First-principles data

* amorphous Sm0.6Ga0.4O1.5 on 4H-SiC: r2SCAN (remark: a learned potential made the glass) dielectric film density 6.316 g/cc, insulator ε_∞ 3.678
* amorphous Mg0.7Ga0.3O1.15/3C-SiC stack: r2SCAN (remark: a learned potential made the glass; this method failed its lab check) dielectric film density 3.673 g/cc, insulator ε_∞ 3.050
* amorphous Ta0.8Nb0.2O2.5/GaN stack: r2SCAN (remark: a learned potential made the glass) dielectric film density 5.983 g/cc, insulator ε_∞ 3.816
* amorphous La0.7Be0.3O1.35/4H-SiC stack: r2SCAN (remark: a learned potential made the glass) dielectric film density 5.687 g/cc, insulator ε_∞ 3.991
* amorphous Hf0.5Ti0.5O1.45N0.36 on GaN: r2SCAN (remark: a learned potential made the glass) dielectric film density 6.554 g/cc, insulator ε_∞ 5.238
* amorphous Zn0.7Be0.3O0.61N0.26 on Ge: r2SCAN (remark: a learned potential made the glass; this method failed its lab check) dielectric film density 4.438 g/cc, insulator ε_∞ 4.225
* amorphous Zr0.9Sr0.1O1.9/1L MoTe2 stack: r2SCAN (remark: a learned potential made the glass; this method failed its lab check) dielectric film density 5.159 g/cc, insulator ε_∞ 4.342
* amorphous P0.7Hf0.3O2.35 on GaN: r2SCAN (remark: a learned potential made the glass) dielectric film density 3.31 g/cc, insulator ε_∞ 2.28
* amorphous Zn0.9Hf0.1O0.67N0.29/Si stack: r2SCAN (remark: a learned potential made the glass; this method failed its lab check) dielectric film density 5.742 g/cc, insulator ε_∞ 4.845
* amorphous Si0.6Ge0.4O1.45N0.36/GaN stack: r2SCAN (remark: a learned potential made the glass) dielectric film density 2.979 g/cc, insulator ε_∞ 2.641
* amorphous Al0.5Si0.5O0.39N0.91/GaN stack: r2SCAN (remark: a learned potential made the glass) dielectric film density 2.695 g/cc, insulator ε_∞ 3.423
* amorphous Y2O3/Ge stack: r2SCAN (remark: a learned potential made the glass; this method failed its lab check) dielectric film density 4.997 g/cc, insulator ε_∞ 3.810
* amorphous TiZrO4 on 4H-SiC: r2SCAN (remark: a learned potential made the glass) dielectric film density 4.29 g/cc, insulator ε_∞ 4.57
* amorphous La0.9Sr0.1O1.45/GaN stack: r2SCAN (remark: a learned potential made the glass) dielectric film density 5.622 g/cc, insulator ε_∞ 3.920
* amorphous LaO0.91N0.39/GaAs stack: r2SCAN (remark: a learned potential made the glass; this method failed its lab check) dielectric film density 5.761 g/cc, insulator ε_∞ 4.998